Simulation summary

r2SCAN meta-GGA run on Sc1 Sn1 Ti2 in No. 63 finished: elastic constant C44 = 55.3 GPa, elastic constant C55 = 96.4 GPa, elastic constant C66 = 57.9 GPa
r²SCAN+rVV10 run on amorphous Si94Ca6 oxynitride with 80% N (remark: a learned potential made the glass) finished: density ρ = 2.97 g/cm3
r2SCAN meta-GGA run on CuPtO4 in I41md finished: computed VBM–CBM gap = 0.0 eV
r2SCAN meta-GGA run on C3 Ca1 Zr5 in No. 156 finished: formation energy from the elements = -0.7 eV atom⁻¹
r²SCAN+U run on Br6 Li1 Rb2 U1 in No. 225 finished: ΔE_hull = 43 meV per atom, density ρ = 4.24 g/cm3
r2SCAN meta-GGA run on Ba1 Ga4 Pt1 in No. 63 finished: main component V_zz of the EFG tensor at Ba = 5.80 ×10²¹ V/m², η of the EFG at Ba = 0.47, Ba quadrupolar coupling magnitude = 33.1 MHz, highest Ba NQR frequency = 17.1 MHz
r²SCAN+rVV10 run on RbTmS2 in R-3m (remark: 4f levels left out) finished: ΔE_hull = 0.0 meV per atom, density ρ = 5.08 g/cm3
r2SCAN meta-GGA run on Hf2MnAg in P4/mmm finished: ρλ product along the least favorable axis = 15.0 ×10⁻¹⁶ Ω m²
r2SCAN meta-GGA run on Al1 Ga6 In2 in No. 65 finished: plasma frequency = 7.35 eV, square root of the mean-square Fermi velocity = 10.3 ×10⁵ m/s, ρλ = 10.0 ×10⁻¹⁶ Ω m², lowest plasma frequency ω_p = 6.52 eV, ω_p,max = 8.40 eV, ρλ product along the best axis = 8.09 ×10⁻¹⁶ Ω m²
r²SCAN+rVV10 run on C10H26O6P2Sn in No. 2 finished: electron effective mass m_n* (density of states) = 4.2 m0, effective density of states at the conduction band edge at 300 K = 2.1e+20 cm⁻³, energy difference between the first and second conduction bands = 0.07 eV, effective mass of holes = 4.8 m0, effective hole mass for density of states calculations = 5.7 m0, effective density of states at the valence band edge at 300 K = 3.4e+20 cm⁻³
r²SCAN+rVV10 run on S1 Se1 Te1 Zr1 in No. 11 finished: bulk elastic modulus = 39 GPa
HSE12s run on HfSn2S4Se2 in C2/m, sheet, 3 layers finished: surface IP = 6.7 eV